Computed values

tetragonal TaTiN$_{2}$ (#123) | r2SCAN meta-GGA | shear modulus 179 GPa | Young's modulus 454 GPa
tetragonal Ag$_{2}$BaGe$_{2}$ (#139) | r2SCAN+rVV10 | shear modulus 37 GPa | Young's modulus 95 GPa
KCu3O4 (P4/mmm) | r2SCAN meta-GGA | shear modulus 31 GPa | Young's modulus 79 GPa
trigonal Sc$_{2}$Mn$_{6}$S$_{9}$ (#162) | r2SCAN meta-GGA | shear modulus 44 GPa | Young's modulus 109 GPa
orthorhombic RuTiSi (#62) | r2SCAN meta-GGA | shear modulus 83.4 GPa | Young's modulus 220 GPa | transverse contraction ratio 0.32 | density 6.79 g/cm3 | bulk modulus −V(∂P/∂V) 197 GPa | A$_{U}$ 0.84
trigonal In$_{2}$Zn$_{2}$YLa (#164) | r2SCAN meta-GGA | shear modulus 45.7 GPa | Young's modulus 111 GPa | transverse contraction ratio 0.21 | density 6.70 g/cm3 | bulk modulus −V(∂P/∂V) 63.0 GPa | A$_{U}$ 0.38
orthorhombic GaIn$_{2}$Na (#62) | r2SCAN+rVV10 | shear modulus 11 GPa | Young's modulus 31 GPa
trigonal Zr$_{3}$HfC$_{2}$ (#164) | r2SCAN meta-GGA | shear modulus 54 GPa | Young's modulus 142 GPa
tetragonal Ga$_{2}$ZnHf (#123) | r2SCAN meta-GGA | shear modulus 71.6 GPa | Young's modulus 178 GPa | transverse contraction ratio 0.24 | density 9.84 g/cm3 | bulk modulus −V(∂P/∂V) 116 GPa | A$_{U}$ 0.03
tetragonal Ca$_{2}$Sr$_{2}$As$_{2}$O (#139) | r2SCAN meta-GGA | shear modulus 43 GPa | Young's modulus 103 GPa
tetragonal Rh$_{4}$Ca$_{2}$GeSb$_{3}$ (#115) | r2SCAN meta-GGA | shear modulus 34.3 GPa | Young's modulus 93.3 GPa | transverse contraction ratio 0.36 | density 7.60 g/cm3 | bulk modulus −V(∂P/∂V) 112 GPa | A$_{U}$ 0.11
HfSiSe (P4/nmm) | r2SCAN+rVV10 | shear modulus 72 GPa | Young's modulus 178 GPa
cubic PbSr$_{3}$TeSe$_{3}$ (#221) | r2SCAN+rVV10 | shear modulus 27 GPa | Young's modulus 67 GPa
ErMg2SeS2 (P-3m1) | r2SCAN meta-GGA | shear modulus 51 GPa | Young's modulus 126 GPa
rhombohedral PtV$_{8}$Nb$_{3}$ (#160) | r2SCAN meta-GGA | shear modulus 71.7 GPa | Young's modulus 192 GPa | transverse contraction ratio 0.34 | density 8.29 g/cm3 | bulk modulus −V(∂P/∂V) 200 GPa | A$_{U}$ 0.01
rhombohedral Zr$_{2}$PTe (#160) | r2SCAN meta-GGA | shear modulus 62 GPa | Young's modulus 156 GPa
monoclinic CrSr$_{2}$NaF$_{8}$ (#14) | r2SCAN+U | shear modulus 27.1 GPa | Young's modulus 69.7 GPa | transverse contraction ratio 0.29 | density 4.03 g/cm3 | bulk modulus −V(∂P/∂V) 51.7 GPa | A$_{U}$ 1.1
tetragonal Co$_{8}$Mn (#139) | r2SCAN meta-GGA | shear modulus 81 GPa | Young's modulus 214 GPa
FeCo2Al3 (P4/mmm) | r2SCAN meta-GGA | shear modulus 115 GPa | Young's modulus 279 GPa | transverse contraction ratio 0.21 | density 5.99 g/cm3 | bulk modulus −V(∂P/∂V) 158 GPa | A$_{U}$ 0.28
monoclinic TiCu$_{3}$O$_{4}$ (#12) | r2SCAN+U | shear modulus 36.8 GPa | Young's modulus 99.1 GPa | transverse contraction ratio 0.35 | density 5.29 g/cm3 | bulk modulus −V(∂P/∂V) 74.5 GPa | A$_{U}$ 5.9
triclinic GaAu$_{3}$Cu (#2) | r2SCAN meta-GGA | shear modulus 19.0 GPa | Young's modulus 54.6 GPa | transverse contraction ratio 0.43 | density 15.1 g/cm3 | bulk modulus −V(∂P/∂V) 139 GPa | A$_{U}$ 3.7
trigonal Mn$_{2}$CoCsO$_{6}$ (#162) | r2SCAN+U | shear modulus 33 GPa | Young's modulus 87 GPa
orthorhombic NiCr$_{3}$B$_{2}$ (#42) | r2SCAN meta-GGA | shear modulus 166 GPa | Young's modulus 404 GPa | transverse contraction ratio 0.22 | density 7.07 g/cm3 | bulk modulus −V(∂P/∂V) 240 GPa | A$_{U}$ 0.13
monoclinic Cu$_{2}$KH$_{3}$P$_{2}$O$_{8}$F$_{2}$ (#12) | r2SCAN meta-GGA | shear modulus 25.5 GPa | Young's modulus 65.0 GPa | transverse contraction ratio 0.27 | density 3.32 g/cm3 | bulk modulus −V(∂P/∂V) 44.6 GPa | A$_{U}$ 0.65